Within DFT-LDA, antifluorite magnesium germanide is found to have a cell volume of 255.6 Å³ and a number of atoms in the cell of 12.
RbNiSe2 (I-4m2) was studied in DFT-LDA, where its unit-cell volume (8 atoms) equals 187.6 Å³.
ZrN (P63/mmc) was studied in PW91, where its unit cell volume (Z = 2) equals 48.16 Å³.
Within r2SCAN meta-GGA, cubic LiLuPtGe (F-43m, #216) is found to have a volume of the conventional unit cell (Z = 4) of 263.7 Å³.
Within GFN1-xTB (tight binding), cubic PtSe2 (platinum diselenide) (Pa-3, #205) is found to have a unit cell volume (12 atoms) of 241.7 Å³.
rhombohedral IrAuCu2 (R3m, #160) was studied in PET-OMat-S (machine-learned potential), where its unit cell volume (hexagonal axes) equals 170.8 Å³ and its number of formula units Z equals 3.
Within r2SCAN meta-GGA, tetragonal Sc2FeH2 (I4/mmm, #139) is found to have a cell volume (10 atoms) of 124.7 Å³.
Within r2SCAN meta-GGA, triclinic MgCdHgSeTe2 (P1, #1) is found to have a unit cell volume (6 atoms) of 194.1 Å³.
Within r2SCAN meta-GGA, rhombohedral Ca3Pd2 (R-3, #148) is found to have a conventional cell volume (hexagonal axes, 45 atoms) of 1163 Å³ and a volume per atom of 25.85 Å³.
Sr2Cu2O5 (Pbam) was studied in r2SCAN meta-GGA, where its volume of the conventional unit cell equals 220.7 Å³ and its number of formula units Z equals 2.
monoclinic NiAlO2 (P21/m, #11) was studied in r2SCAN+U, where its unit cell volume (8 atoms) equals 79.12 Å³.
Within r2SCAN meta-GGA, tetragonal Re2OsB2 (P4/mbm, #127) is found to have a volume of the unit cell of 109.9 Å³, a number of formula units Z of 2 and a volume per atom of 10.99 Å³.
orthorhombic La2Th2CN3 (Pmmm, #47) was studied in r2SCAN meta-GGA, where its volume of the unit cell (8 atoms) equals 147.6 Å³.
Within r2SCAN+D3(BJ), monoclinic MoSeTe (Pm, #6) is found to have a unit cell volume of 140.2 Å³ and a number of atoms in the cell of 6.
Within vdW-DF2, triclinic Li2TaNb5O16 (P1, #1) is found to have a cell volume of 294.7 Å³ and a number of formula units Z of 1.
Within r2SCAN meta-GGA, LiScPtSi (F-43m) is found to have a unit-cell volume (Z = 4) of 236.0 Å³.
tetragonal NaAsTe2 (P4/mbm, #127) was studied in DFT (PBEsol), where its unit-cell volume equals 209.4 Å³ and its number of formula units Z equals 2.
tetragonal Ag4Ga3 (I4mm, #107) was studied in r2SCAN meta-GGA, where its unit cell volume (Z = 2) equals 241.1 Å³ and its volume per atom equals 17.22 Å³.
monoclinic PdPtB (P2/m, #10) was studied in HSE06 hybrid DFT, where its volume of the conventional unit cell (6 atoms) equals 76.62 Å³.
orthorhombic NbW (Cmmm, #65) was studied in PET-OMat-S (machine-learned potential), where its volume of the unit cell equals 68.34 Å³ and its number of atoms in the cell equals 4.
tetragonal HfFe2Pd9 (P4/mmm, #123) was studied in DFT (PBEsol), where its cell volume (12 atoms) equals 174.6 Å³ and its volume per atom equals 14.55 Å³.
tetragonal HfTiN2 (P4/mmm, #123) was studied in PET-OMat-S (machine-learned potential), where its unit cell volume equals 43.12 Å³, its number of formula units Z equals 1 and its volume per atom equals 10.78 Å³.
Within DFT (PBE), TmNiBeSi (Cmc21) is found to have a unit cell volume (16 atoms) of 238.4 Å³.
Within MACE-MPA-0 (machine-learned potential), Ir2Pd3 (Immm) is found to have a unit cell volume of 148.0 Å³, a number of atoms in the cell of 10 and a volume per atom of 14.80 Å³.
Within EAM (force field), FeCo2Ni (P4/mmm) is found to have a unit cell volume (4 atoms) of 44.81 Å³.
Within r2SCAN+D4, tetragonal SrIn2Se4 (I422, #97) is found to have a unit cell volume (Z = 2) of 407.6 Å³ and a volume per atom of 29.12 Å³.
ZnAl3GeN5 (Cm) was studied in BEEF-vdW, where its unit cell volume equals 890.4 Å³ and its number of atoms in the cell equals 80.
Within r2SCAN meta-GGA, orthorhombic Zn2AlO2N (Cmc21, #36) is found to have a unit-cell volume (24 atoms) of 271.0 Å³ and a volume per atom of 11.29 Å³.
Within r2SCAN meta-GGA, monoclinic Sc2Ti4O11 (Cc, #9) is found to have a unit cell volume of 733.0 Å³, a number of atoms in the cell of 68 and a volume per atom of 10.78 Å³.
Within r2SCAN meta-GGA, rhombohedral Ac6OsO12 (R-3, #148) is found to have a volume of the conventional unit cell (hexagonal axes, Z = 3) of 1004 Å³.
Within HSE06 hybrid DFT, rhombohedral MnTiF6 (manganese hexafluorotitanate) (R-3, #148) is found to have a unit cell volume (hexagonal axes, Z = 3) of 377.3 Å³.
orthorhombic HfPtCu (Cmcm, #63) was studied in r2SCAN meta-GGA, where its unit-cell volume (Z = 4) equals 196.2 Å³.